{"compound": "Cu₃KO₂", "space_group": "P2, No. 3", "method": "PBEsol", "cell volume [Å³]": 184.9, "number of formula units Z": 2, "volume per atom [Å³]": 15.41}
{"compound": "Ga₂Ni₂ScLa", "space_group": "C2/m, No. 12", "method": "N12", "cell volume (Z = 2) [Å³]": 214.5}
{"compound": "TiMo7", "space_group": "Cmmm", "method": "PBEsol", "cell volume [Å³]": 244.3, "number of formula units Z": 2}
{"compound": "ZrSnS4", "space_group": "P2/m", "method": "PBE+D3(BJ)", "cell volume [Å³]": 133.5, "number of atoms in the cell": 6}
{"compound": "VCu₂NaS₄", "space_group": "P4̄2m, No. 111", "method": "PBEsol", "cell volume (Z = 1) [Å³]": 192.9}
{"compound": "Cd₂Re₅MnGe₄", "space_group": "Cmmm, No. 65", "method": "r2SCAN", "remark": "not the ground state", "cell volume [Å³]": 428.3, "number of atoms in the cell": 24}
{"compound": "RhRu₁₁", "space_group": "Pmm2, No. 25", "method": "PBE", "cell volume (Z = 1) [Å³]": 165.2}
{"compound": "AlGa₃P₂Sb₂", "space_group": "Pmm2, No. 25", "method": "optPBE-vdW", "cell volume [Å³]": 203.5, "number of formula units Z": 1}
{"compound": "Ge₂NbOF₇", "space_group": "Pc, No. 7", "method": "r²SCAN+rVV10", "cell volume [Å³]": 318.6, "number of formula units Z": 2, "volume per atom [Å³]": 14.48}
{"compound": "La2Pd2BiSb", "space_group": "P3m1", "method": "r2SCAN", "cell volume [Å³]": 156.0, "number of atoms in the cell": 6, "volume per atom [Å³]": 26.00}
{"compound": "Co2CN", "space_group": "P-6m2", "method": "PBEsol", "cell volume (Z = 1) [Å³]": 31.40}
{"compound": "CuAg₂Au₅", "space_group": "I4/mmm, No. 139", "method": "PBEsol", "cell volume [Å³]": 259.9, "number of atoms in the cell": 16}
{"compound": "IrPt6CuSi4", "space_group": "P-43m", "method": "OFR2", "cell volume [Å³]": 180.4, "number of formula units Z": 1, "volume per atom [Å³]": 15.03}
{"compound": "CuAg₂PO₄", "space_group": "P1, No. 1", "method": "r2SCAN", "cell volume [Å³]": 101.8, "number of formula units Z": 1}
{"compound": "YScZr6Cu4", "space_group": "I4mm", "method": "BEEF-vdW", "cell volume [Å³]": 485.5, "number of atoms in the cell": 24, "volume per atom [Å³]": 20.23}
{"compound": "Pt₄RhLa₇", "space_group": "Cm, No. 8", "method": "r2SCAN", "cell volume [Å³]": 703.4, "number of formula units Z": 2}